{"compound": "GaRhFeHf", "space_group": "#216", "method": "DFT (r2SCAN)", "second-order elastic constant C11 [GPa]": 288, "second-order elastic constant C12 [GPa]": 117, "second-order elastic constant C44 [GPa]": 105}
{"compound": "NbTiBiO6", "space_group": "#1", "method": "DFT (r2SCAN)", "second-order elastic constant C45 [GPa]": -4.3, "second-order elastic constant C46 [GPa]": 6.2, "second-order elastic constant C56 [GPa]": -6.7}
{"compound": "Na5Fe3F14", "space_group": "P21/c", "method": "r²SCAN+U", "second-order elastic constant C46 [GPa]": -0.6}
{"compound": "glaserite-type MoTl2O4", "method": "DFT (r2SCAN)", "remark": "elastically unstable", "second-order elastic constant C11 [GPa]": 29.5, "second-order elastic constant C12 [GPa]": 30.4, "second-order elastic constant C13 [GPa]": 20.9, "second-order elastic constant C33 [GPa]": 45.4, "second-order elastic constant C44 [GPa]": 3.1, "second-order elastic constant C14 [GPa]": 9.1}
{"compound": "AgRu2P4O14", "space_group": "#2", "method": "DFT (r2SCAN)", "second-order elastic constant C45 [GPa]": -19.0, "second-order elastic constant C46 [GPa]": -17.5, "second-order elastic constant C56 [GPa]": 22.8}
{"compound": "GaMgF5", "space_group": "#20", "method": "DFT (r2SCAN)", "second-order elastic constant C11 [GPa]": 126, "second-order elastic constant C12 [GPa]": 52.8, "second-order elastic constant C13 [GPa]": 66.1, "second-order elastic constant C22 [GPa]": 155, "second-order elastic constant C23 [GPa]": 70.4, "second-order elastic constant C33 [GPa]": 150}
{"compound": "LaScS2", "space_group": "R-3m", "method": "DFT (r2SCAN)", "second-order elastic constant C11 [GPa]": 151, "second-order elastic constant C12 [GPa]": 41.7, "second-order elastic constant C13 [GPa]": 80.0, "second-order elastic constant C33 [GPa]": 132, "second-order elastic constant C44 [GPa]": 74.2, "second-order elastic constant C14 [GPa]": 28.5}
{"compound": "In8MgLa2", "space_group": "#123", "method": "DFT (r2SCAN)", "second-order elastic constant C11 [GPa]": 81.8, "second-order elastic constant C12 [GPa]": 24.5, "second-order elastic constant C13 [GPa]": 39.7, "second-order elastic constant C33 [GPa]": 80.9, "second-order elastic constant C44 [GPa]": 29.8, "second-order elastic constant C66 [GPa]": 21.0}
{"compound": "forsterite (Mg2SiO4)", "space_group": "Pnma", "method": "DFT (r2SCAN)", "second-order elastic constant C44 [GPa]": 84.1, "second-order elastic constant C55 [GPa]": 83.8, "second-order elastic constant C66 [GPa]": 69.7}
{"compound": "CuPt2Ta", "space_group": "#139", "method": "DFT (r2SCAN)", "second-order elastic constant C11 [GPa]": 321, "second-order elastic constant C12 [GPa]": 243, "second-order elastic constant C13 [GPa]": 201, "second-order elastic constant C33 [GPa]": 410, "second-order elastic constant C44 [GPa]": 109, "second-order elastic constant C66 [GPa]": 172}
{"compound": "CuLaCaTe2Se", "space_group": "#63", "method": "r²SCAN+rVV10", "second-order elastic constant C44 [GPa]": 13.0, "second-order elastic constant C55 [GPa]": 24.7, "second-order elastic constant C66 [GPa]": 31.9}
{"compound": "InCu2F8", "space_group": "#12", "method": "DFT (r2SCAN)", "second-order elastic constant C11 [GPa]": 136, "second-order elastic constant C12 [GPa]": 53.4, "second-order elastic constant C13 [GPa]": 46.0, "second-order elastic constant C22 [GPa]": 194, "second-order elastic constant C23 [GPa]": 52.3, "second-order elastic constant C33 [GPa]": 112}
{"compound": "Ti3CoIr2GaAl2", "space_group": "Amm2", "method": "DFT (r2SCAN)", "second-order elastic constant C44 [GPa]": 80.3, "second-order elastic constant C55 [GPa]": 92.2, "second-order elastic constant C66 [GPa]": 94.2}
{"compound": "V2GaO5", "space_group": "#15", "method": "r²SCAN+U", "second-order elastic constant C11 [GPa]": 280, "second-order elastic constant C12 [GPa]": 158, "second-order elastic constant C13 [GPa]": 101, "second-order elastic constant C22 [GPa]": 253, "second-order elastic constant C23 [GPa]": 96.5, "second-order elastic constant C33 [GPa]": 195}
{"compound": "HgFeS4C4N4", "space_group": "#82", "method": "DFT (r2SCAN)", "second-order elastic constant C16 [GPa]": -0.6}
{"compound": "Pt2PdSr8", "space_group": "#12", "method": "DFT (r2SCAN)", "second-order elastic constant C44 [GPa]": 10.9, "second-order elastic constant C55 [GPa]": 15.5, "second-order elastic constant C66 [GPa]": 16.1, "second-order elastic constant C15 [GPa]": -4.7, "second-order elastic constant C25 [GPa]": 2.1, "second-order elastic constant C35 [GPa]": 0.7}